Sr4GeAs4 (P42/nmc, #137) by r²SCAN+SOC -> valence-band spin splitting Δv 0.00 meV, spin-splitting parameter α of the valence band 0.00 eV Å, spin splitting of the conduction band 0.00 meV, k-linear conduction-band spin-splitting coefficient 0.00 eV Å
MgSn2F6 (P21/c) by r²SCAN+SOC -> valence-band spin splitting Δv 0.00 meV, spin-splitting parameter α of the valence band 0.00 eV Å, spin splitting of the conduction band 0.00 meV, k-linear conduction-band spin-splitting coefficient 0.00 eV Å
ZnSrOSe (P63mc, #186) by r²SCAN+SOC -> valence-band spin splitting Δv 0.00 meV, spin splitting of the conduction band 1 meV, k-linear conduction-band spin-splitting coefficient 0.13 eV Å
HfSe3 (P21/m) by r²SCAN+SOC -> valence-band spin splitting Δv 0.00 meV, spin-splitting parameter α of the valence band 0.00 eV Å, spin splitting of the conduction band 0.00 meV, k-linear conduction-band spin-splitting coefficient 0.00 eV Å
Be4FeSi (F-43m, #216) by r²SCAN+SOC -> valence-band spin splitting Δv 0.00 meV, spin splitting of the conduction band 43 meV
TaTe2Br6 (P-1, #2) by r²SCAN+SOC -> valence-band spin splitting Δv 0.00 meV, spin-splitting parameter α of the valence band 0.00 eV Å, spin splitting of the conduction band 0.00 meV, k-linear conduction-band spin-splitting coefficient 0.00 eV Å
AlTlRb2Sb2 (Ibam, #72) by r²SCAN+SOC -> valence-band spin splitting Δv 0.00 meV, spin-splitting parameter α of the valence band 0.00 eV Å, spin splitting of the conduction band 0.00 meV, k-linear conduction-band spin-splitting coefficient 0.00 eV Å
RbTlS2O8 (R32, #155) by r²SCAN+SOC -> valence-band spin splitting Δv 19 meV, spin splitting of the conduction band 0.00 meV
AlInSr2S5 (Cmc21, #36) by r²SCAN+SOC -> valence-band spin splitting Δv 0.00 meV, spin-splitting parameter α of the valence band 0.18 eV Å, spin splitting of the conduction band 0.00 meV
Li2Ag2MgCl6 (C2/m) by r²SCAN+SOC -> valence-band spin splitting Δv 0.00 meV, spin-splitting parameter α of the valence band 0.00 eV Å, spin splitting of the conduction band 0.00 meV, k-linear conduction-band spin-splitting coefficient 0.00 eV Å
C8H4FNO2 (P21/c, #14) by r²SCAN+SOC -> valence-band spin splitting Δv 0.00 meV, spin-splitting parameter α of the valence band 0.00 eV Å, spin splitting of the conduction band 0.00 meV, k-linear conduction-band spin-splitting coefficient 0.00 eV Å
C26H6F4N4S4 (P-1, #2) by r²SCAN+SOC -> valence-band spin splitting Δv 0.00 meV, spin-splitting parameter α of the valence band 0.00 eV Å, spin splitting of the conduction band 0.00 meV, k-linear conduction-band spin-splitting coefficient 0.00 eV Å